NbTaCSi in R3m was studied in MACE-MPA-0 (machine-learned potential), where its conventional cell volume (hexagonal axes) equals 171.2 Å³ and its number of atoms in the cell equals 12.

Within PET-OMAD-S (machine-learned potential), titanium indium germanide (Ti3InGe) in Pm-3m is found to have a cell volume V (Z = 1) of 101.8 Å³.

Within RPBE, B1 ScN is found to have a unit cell volume (8 atoms) of 93.92 Å³.

strontium palladium gold antimonide (SrPd2AuSb) in P4/nmm was studied in DFT (r2SCAN), where its unit cell volume equals 223.9 Å³ and its number of formula units Z equals 2.